First-principles data

| Compound | Space group | Method | Result |
|---|---|---|---|
| LaY2As3 | P-3m1 | r2SCAN+rVV10 | elastic constant (C11) 144 GPa; elastic constant (C12) 39.3 GPa; elastic constant (C13) 53.0 GPa; elastic constant (C33) 133 GPa; elastic constant (C44) 66.3 GPa; elastic constant (C14) 18.9 GPa |
| ScUO4 | P21/c | r2SCAN+U | elastic constant (C46) -34.3 GPa |
| cubic thulium sesquioxide | - | r²SCAN | elastic constant (C11) 250 GPa; elastic constant (C12) 124 GPa; elastic constant (C44) 84.2 GPa |
| La10Se19 | P42/n | r2SCAN+rVV10 | elastic constant (C16) -9.6 GPa |
| MgNi2O3 | Immm | r2SCAN+U | elastic constant (C11) 356 GPa; elastic constant (C12) 111 GPa; elastic constant (C13) 127 GPa; elastic constant (C22) 370 GPa; elastic constant (C23) 109 GPa; elastic constant (C33) 349 GPa |
| Sr2AgSn6 | Amm2 | r²SCAN | elastic constant (C44) 22.5 GPa; elastic constant (C55) 20.9 GPa; elastic constant (C66) 33.6 GPa |
| Zn(IO3)2·2H2O | P-1 | r2SCAN+rVV10 | elastic constant (C11) 50.3 GPa; elastic constant (C12) 20.0 GPa; elastic constant (C13) 32.1 GPa; elastic constant (C22) 56.5 GPa; elastic constant (C23) 25.0 GPa; elastic constant (C33) 96.2 GPa |
| Ba2CaB2S6 | C2/m | r²SCAN | elastic constant (C44) 7.1 GPa; elastic constant (C55) 18.7 GPa; elastic constant (C66) 25.0 GPa; elastic constant (C15) 10.0 GPa; elastic constant (C25) -2.5 GPa; elastic constant (C35) -3.5 GPa |
| GdNi2B2C (gadolinium nickel borocarbide) | I4/mmm | r²SCAN | elastic constant (C11) 300 GPa; elastic constant (C12) 136 GPa; elastic constant (C13) 144 GPa; elastic constant (C33) 264 GPa; elastic constant (C44) 66.2 GPa; elastic constant (C66) 136 GPa |
| K2Si2O5 | Cc | r²SCAN | elastic constant (C44) 33.9 GPa; elastic constant (C55) 28.4 GPa; elastic constant (C66) 33.1 GPa; elastic constant (C15) 5.0 GPa; elastic constant (C25) 4.6 GPa; elastic constant (C35) 3.2 GPa |
| orthorhombic trilithium hexafluoroferrate | - | r2SCAN+U and HSE06 | elastic constant (C44) 38.4 GPa; elastic constant (C55) 27.9 GPa; elastic constant (C66) 31.2 GPa |
| Y4Al2P | C2/m | r²SCAN | elastic constant (C11) 70.3 GPa; elastic constant (C12) 60.5 GPa; elastic constant (C13) 42.8 GPa; elastic constant (C22) 72.5 GPa; elastic constant (C23) 57.3 GPa; elastic constant (C33) 119 GPa |